Simulation summary

| Crystal | Symmetry | Theory | E_hull [meV/atom] | Atomization energy per atom [eV/atom] | Total density of states (TDOS) at E_F [per eV per atom] | γ_bare [mJ/(mol K²)] | Density [g cm⁻³] | Formation energy with SOC [eV/atom] |
|---|---|---|---|---|---|---|---|---|
| Ni3PdPt | C2/m, #12 | DFT (r2SCAN) | 89 | 4.73 | 0.92 | 10.80 | 12.42 | 0.017 |